Calculated properties

AlGaIn2P4 (Cm) by DFT (PBEsol) => formation energy from the elements -0.32 eV/atom
Ni4S (P-421c) by DFT (r2SCAN) => plasma frequency 2.14 eV, root-mean-square Fermi velocity 1.62 ×10⁵ m/s, ρ0λ product 19.0 ×10⁻¹⁶ Ω m², ωp,min 1.91 eV, maximum Drude plasma frequency 2.24 eV, ρλ along the most favorable axis 16.4 ×10⁻¹⁶ Ω m²
CaNiO3 (P6322) by DFT (r2SCAN) => magnetic moment per atom 0.00 μB/atom
barium cyanamide (R-3m) by DFT (r2SCAN) => V/N 20.5 Å3/atom